DFT results

With r²SCAN with HSE06 band edges, we obtain for a Ba-on-Cu antisite defect in orthorhombic Cu6BaGe2S8 in Pbcm (site 8e at 0.44 0.59 0.55) a (-1/+1) charge transition level above the VBM of 1.63 eV and a (-1/+1) charge transition level below the CBM of 0.46 eV.
With PBE0, we obtain for C on Al's site next to Hf on Al's site in alpha-Al2O3 in R-3c (remark: C_Al–Hf_Al(0) has rearranged away from the named sites) a (0/+2) charge transition level above the VBM of 4.65 eV.
With DD-RSH-CAM, we obtain for a Li-for-Hg substitution in orthorhombic CdHgTe2 in Pmn2_1 a (-1/0) charge transition level above the VBM of 0.04 eV and a (-1/0) charge transition level below the CBM of 0.96 eV.
With HSE, we obtain for a Co-for-Mo substitution in tetragonal Mo3Y2O12 in P-42_1m (site 4e at 0.21 0.71 0.64) a (0/+1) charge transition level above the VBM of 1.02 eV, a (0/+1) charge transition level below the CBM of 4.00 eV, a (-1/0) charge transition level above the VBM of 1.73 eV, a (-1/0) charge transition level below the CBM of 3.29 eV, a (-2/-1) charge transition level above the VBM of 2.62 eV and a (-2/-1) charge transition level below the CBM of 2.40 eV.
With DD-RSH-CAM, we obtain for an O-for-N substitution in orthorhombic Ca3AsN in Pnma (remark: further charges may be stable) a (0/+1) charge transition level above the VBM of 1.92 eV and a (0/+1) charge transition level below the CBM of 0.00 eV.
With DD-RSH-CAM, we obtain for a Nb-for-Ti substitution in orthorhombic TiK2O3 in Cmcm (remark: further charges may be stable) a (0/+1) charge transition level above the VBM of 5.20 eV and a (0/+1) charge transition level below the CBM of 2.25 eV.
With DD-RSH-CAM, we obtain for a Li-for-Cd substitution in tetragonal Zn4CdSe5 in I-4m2 (remark: further charges may be stable) a (-1/+1) charge transition level above the VBM of 0.26 eV and a (-1/+1) charge transition level below the CBM of 2.44 eV.
Calculations on F on O's site next to a vacancy of N in Si2N2O in Cmc21 with HSE (remark: F_O–v_N(+4) may not be converged; F_O–v_N can rearrange into a lower defect; at or just beyond a band edge in HSE06) yield a (+2/+4) charge transition level above the VBM of -0.03 eV and a (+2/+4) charge transition level below the CBM of 6.64 eV.
With r²SCAN with HSE06 band edges, we obtain for Te on As's site in Ti2RhIrAs2 in Pm (site 1a at 0.37 0 0.12) (remark: further charges may be stable) a (0/+1) charge transition level above the VBM of 1.71 eV and a (0/+1) charge transition level below the CBM of 0.01 eV.
With r²SCAN with HSE06 band edges, we obtain for interstitial O in Li4WO5 in P-1 (remark: further charges may be stable) a (+2/+3) charge transition level above the VBM of 0.45 eV, a (+2/+3) charge transition level below the CBM of 4.61 eV, a (+1/+2) charge transition level above the VBM of 0.63 eV, a (+1/+2) charge transition level below the CBM of 4.43 eV, a (0/+1) charge transition level above the VBM of 1.78 eV and a (0/+1) charge transition level below the CBM of 3.28 eV.
Calculations on a Sb-on-N antisite defect in wurtzite-derived Mg2SbN3 (site 8b at 0.16 0.17 0.39) with HSE (remark: further charges may be stable) yield a (+3/+4) charge transition level above the VBM of 0.37 eV, a (+3/+4) charge transition level below the CBM of 2.33 eV, a (+2/+3) charge transition level above the VBM of 0.63 eV, a (+2/+3) charge transition level below the CBM of 2.07 eV, a (+1/+2) charge transition level above the VBM of 1.28 eV and a (+1/+2) charge transition level below the CBM of 1.42 eV.
With HSE, we obtain for a Pd-for-Si substitution in β-Si3N4 a (-3/-2) charge transition level above the VBM of 3.95 eV, a (-3/-2) charge transition level below the CBM of 1.81 eV, a (-4/-3) charge transition level above the VBM of 4.60 eV and a (-4/-3) charge transition level below the CBM of 1.17 eV.